Calculated properties

Formula & Method & Free-carrier plasma frequency [eV] & √⟨v_F²⟩ [×10⁵ m/s] & ρ$_{0}$ × λ [×10⁻¹⁶ Ω m²] & Minimum unscreened plasma frequency [eV] & Largest principal plasma frequency [eV] & Product of bulk resistivity and mean free path (ρ$_{0λ}$) along the optimal axis [×10⁻¹⁶ Ω m²] \\
\hline
beta-nickel diarsenide & r²SCAN & 4.08 & 5.03 & 16.6 & 3.69 & 4.70 & 14.2 \\